r2SCAN run on Zn₄Zr₃Y (space group No. 166) finished: Fermi-level density of states = 0.63 per eV per atom
HSE06+SOC run on In₀.₀₆₂₅Ga₀.₉₃₇₅As₀.₅₆₂₅Sb₀.₄₃₇₅/AlAs heterostructure grown on In₀.₀₆₂₅Ga₀.₉₃₇₅As(001) finished: Ec(second layer) - Ec(first layer) = 0.0162 eV, Ev(first layer) - Ev(second layer) = 1.21 eV, theoretical Eg(first layer) = 0.751 eV, theoretical Eg(second layer) = 1.97 eV
r2SCAN+rVV10 run on La6Ge2AsTe3 (space group C2/m) finished: elastic stiffness constant C46 = -8.8 GPa
r2SCAN run on Ba2Ga3Ge (space group Fmmm) finished: reflectance (λ = 450 nm) = 40 %, reflectance (λ = 550 nm) = 39 %, reflectance (λ = 633 nm) = 47 %, reflectance (λ = 650 nm) = 47 %
r2SCAN run on Mo₂NbTa₃ (space group No. 123), neutral niobium-on-tantalum antisite (8-fold site), 24-atom supercell finished: DOS within ~0.4 eV of EF = 0.958 states/eV per atom
HSE06 run on K2PdH6 (space group Fm-3m) finished: theoretical Eg^dir = 4.54 eV, theoretical band gap with SOC = 4.35 eV
r2SCAN run on β-berlinite (aluminum phosphate) finished: magnetic moment per atom = 0.00 μB per atom
r2SCAN run on Ti4CoZn (space group P4/mmm) finished: magnetic moment per atom = 0.00 μB per atom
r2SCAN+rVV10 run on MoO₂Cl₂·H₂O (space group No. 31) finished: elastic stiffness constant C44 = 10.0 GPa, elastic stiffness constant C55 = 13.9 GPa, elastic stiffness constant C66 = 16.3 GPa
r2SCAN run on Al₅Be₂₀Ni₂Mn₃ (space group No. 5) finished: atomic volume = 9.2 Å3/atom
r2SCAN+U run on V₂Gd₅O₁₂ (space group No. 5) finished: one-dimensional r.m.s. amplitude of vibration of gadolinium atoms at 298 K = 0.064 Å, one-dimensional r.m.s. amplitude of vibration of vanadium atoms at 298 K = 0.066 Å, one-dimensional r.m.s. amplitude of vibration of oxygen atoms at 298 K = 0.077 Å
PBEsol run on Al₂BAs₃ (space group No. 156), -1% strain applied along the [0001] axis finished: atomic volume = 19.7 Å3/atom
r2SCAN run on Cd₅Te₄S (112̄0) (space group No. 160) finished: VBM depth below vacuum = 5.63 eV
r2SCAN+SOC run on Pt₂CaGe₂ (space group No. 139) finished: DOS within ~0.2 eV of EF = 0.483 states/eV per atom
r2SCAN run on Zn₄ZrMg₂ (space group No. 71) finished: G = 39.9 GPa, Young's modulus (Y) = 102 GPa, Poisson ratio = 0.28, ρ = 5.47 g/cm^3, bulk modulus (K) = 75.0 GPa, A^U = 0.76
PBEsol+D3 run on SrO4Cl2 (space group Ccce) finished: CBM effective mass = 0.72 m_0
r2SCAN run on Co₄LuB₄ (space group No. 137) finished: bulk resistivity times mean free path along the axis where the product is largest = 67.5 ×10⁻¹⁶ Ω m²
r2SCAN run on SrCu2 (space group I41/amd) finished: shortest Cu–Cu bond length = 2.44 Å, nearest-neighbour bond length d(Sr–Cu) = 3.23 Å
r2SCAN run on Al₆Hf₂Si (space group No. 12) finished: ε1 at 633 nm = -3.2, ε2 at 633 nm = 30
r2SCAN+U run on La₂NiPt₀.₂₅Mn₀.₇₅O₆ (space group No. 14), random substitutional alloy finished: average sphere-integrated spin moment magnitude per Ni atom = 1.65 μ_B, average sphere-integrated spin moment magnitude per Mn atom = 2.74 μ_B, average sphere-integrated spin moment magnitude per Pt atom = 0.06 μ_B
r2SCAN run on Ba2Pd3 (space group Cmce) finished: ε1 at 633 nm = 6.3, ε2 at 633 nm = 13
PBEsol run on GaAgMg₂Ba (space group No. 107), neutral gallium-on-silver antisite, 25-atom simulation cell, with respect to the elemental phases finished: E_f = -0.49 eV
r2SCAN run on Hg₂Cd₃MgS₆ (space group No. 156), +1.6% strain along [112̄0], no Poisson relaxation (remark: without LO-TO splitting) finished: maximum zone-center phonon frequency (no LO-TO splitting) = 358 1/cm
phonons alone in r2SCAN, at 300 K run on Sc₅Li₃S₈ (space group No. 166) finished: r2SCAN electron mean free path at room temperature, including any spin-orbit correction = 8.6 nm, ρph(300 K) = 28.87 uOhm cm